Sr2PbZrO6 in P4/mmm; PBEsol (remark: doubtful); hole mass (harmonic mean over directions): 0.567 m_e
rubidium bromate (RbBrO3) in R3m, no. 160; r2SCAN; density: 3.94 g/cm³; energy above competing phases: 134 meV/atom; cohesive energy: 2.80 eV/atom
Ag2Hg(CN)4 in P1, no. 1; r²SCAN+rVV10; energy of formation: 0.57 eV/atom
2H-AuAlO2 in P63/mmc; HSE06; calculated least direct gap: 2.59 eV
InScAl2N4 in R-3m; PET-OMAD-S (machine-learned potential); energy of formation: -1.08 eV/atom
TiRu in Pm-3m, no. 221, on the lattice of HfRu; PBEsol; electron-phonon coupling constant λ: 0.168; electrons' mean free path at 300 K: 23.14 nm
Sn4Mg3CdO8, atomically thin sheet; MACE-MPA-0+D3(BJ) (machine-learned potential) (remark: doubtful: the cell and its end members may not have kept one structure); energy of mixing from SnCdO2 and SnMgO2 as such sheets: -2.937 meV/atom
Mg3Be in P6_3/mmc, no. 194; PET-OMAD-S (machine-learned potential); volume: 18.3 Å³/atom
Sc3AsO6 in I213; r²SCAN+D4; lowest optical vibration at Γ: 147 cm⁻¹; highest vibration at Γ, with the longitudinal shift: 721 cm⁻¹; least principal static permittivity: 18.25
Co19O20 in P-1, no. 2; r²SCAN+U; largest atomic moment: 2.93 μB; magnetisation: 0.00 T; lead of parallel spins over the best other order: -78.3 meV per magnetic atom
chalcopyrite cadmium germanium arsenide; PBE+D3(BJ); energy of formation: -0.04 eV/atom; vs measured: formation enthalpy = -64.8 kJ/mol
CaZn2P2 in P-3m1, no. 164; HSE06@PBE; calculated band gap: 1.59 eV
Zr4CN3 in P4/mmm, no. 123, on the lattice of Ti4CN3; r2SCAN; calculated band gap: 0.00 eV
Y2Ru2Al in Immm, no. 71, (112) facet; r2SCAN; surface energy: 1.42 J/m2
HSnPO3 in Cc, sheet, 2 layers; r²SCAN+rVV10; cleavage energy: 0.37 J/m2
cubic gallium arsenide, temperature: 300, bands: hse06, carriers: electrons, doping: 19; AMSET (r²SCAN's bands fitted to HSE06's, with spin-orbit coupling); mobility of electrons at 300 K by AMSET: 6361 cm²/(V s); mobility of electrons at 300 K by AMSET along the second-best axis: 6361 cm²/(V s); share of polar phonons in the pure crystal's scattering of electrons at 300 K: 89 %; rate at which polar phonons scatter electrons in the pure crystal at 300 K: 3.7 per ps; mobility with 10¹⁹ electrons per cm³ at 300 K by AMSET: 1640 cm²/(V s); conductivity with 10¹⁹ electrons per cm³ at 300 K by AMSET: 2628 S/cm; vs measured: electron mobility = 8500 cm²/(V s) (cubic, 300 K)